Calculated properties

Formula	Space group	Case	Method	Result
Mg-Cd-Co-Cu compound Mg2Cd2CoCu3	#99	1 + 1 superlattice	HSEsol	mean density of states in a window of roughly ±0.4 eV centred on E_F 0.258 states/eV per atom; electron spin polarization in an energy window around E_F -6.95 %; largest atomic spin magnetic moment 1.903 μB
Sr8RuIr3	Pm-3m	-	LAK	mean density of states in a window of roughly ±0.4 eV centred on E_F 0.702 states/eV per atom